Calculated properties

NbSSe (R3m) by PBE+D3(BJ) => unit cell volume (hexagonal axes) 177.1 Å³, number of formula units Z 3, volume per atom 19.68 Å³
CuLa2 (Pnnm) by DFT-HSE06 (remark: doubtful: it relaxed to a cell whose proportions differ from the given one's by over 8%) => volume of the unit cell 200.5 Å³, number of formula units Z 2, volume per atom 33.42 Å³